First-principles data

CaAl2Si2-type BaCd2As2 in P-3m1 by DFT-LDA -> volume 25.9 A^3/atom
rhombohedral PbSb2Se2S2 in R-3m by r2SCAN+rVV10 -> volume 26.2 A^3/atom